Computed values

According to r²SCAN+U, LiCrF₄ (P2₁/c) has a cell volume (Z = 2) of 126.5 Å³ and a volume per atom of 10.54 Å³.
At the DFT (LDA) level, Ta₃HfC₄ (Pmmm) shows a unit cell volume of 88.60 Å³ and a number of formula units Z of 1.
At the DFT-PBEsol level, Co2Fe5Ni5 (C2/m) shows a volume of the conventional unit cell of 258.0 Å³, a number of atoms in the cell of 24 and a volume per atom of 10.75 Å³.
At the DFT-PBEsol level, Bi₃Te₂S₂ (C2/m) shows a cell volume V (14 atoms) of 452.9 Å³ and a volume per atom of 32.35 Å³.
At the HSE06+D3 level, cubic arsenic(III) oxide shows a cell volume V of 1296 Å³ and a number of formula units Z of 8.
At the DFT-PBE level, MnFeNi (Fmm2) shows a volume of the unit cell of 132.7 Å³, a number of atoms in the cell of 12 and a volume per atom of 11.06 Å³.
At the DFT-r2SCAN level, ThCr2Si2-type LaPd₂As₂ shows a conventional cell volume of 195.9 Å³ and a number of atoms in the cell of 10.
According to DFT-r2SCAN, RbMoAsO₆ (Ima2) has a unit cell volume (Z = 4) of 487.1 Å³ and a volume per atom of 13.53 Å³.
At the SevenNet-l3i5 (machine-learned potential) level, Mg₈S₇Se (P3m1) shows a cell volume of 377.3 Å³, a number of formula units Z of 1 and a volume per atom of 23.58 Å³.
At the DFT-PBEsol level, K₂CrCl₂Br₂ (I4/mmm) shows a unit cell volume (14 atoms) of 385.1 Å³.
At the DFT-r2SCAN level, CoNiSi₂ (Pmn2₁) shows a cell volume of 186.5 Å³ and a number of atoms in the cell of 16.
At the PBE+D3(BJ) level, TiSeTe (R3m) shows a conventional cell volume (hexagonal axes) of 212.6 Å³, a number of formula units Z of 3 and a volume per atom of 23.62 Å³.
According to DFT-r2SCAN, LiAcPt₂Ge₂ (P-3m1) has a unit cell volume (Z = 1) of 118.6 Å³.
According to r²SCAN+rVV10, MgSb₂ (P2₁/c) has a volume of the unit cell of 852.0 Å³, a number of atoms in the cell of 24 and a volume per atom of 35.50 Å³.
According to PET-MAD-S 1.6 (machine-learned potential), MgTiRuIr (F-43m) has a unit cell volume of 231.8 Å³ and a number of atoms in the cell of 16.
According to DFT-HSE06, KBa₄LaIn₄O₁₂ (Cmmm) has a unit-cell volume (44 atoms) of 730.0 Å³.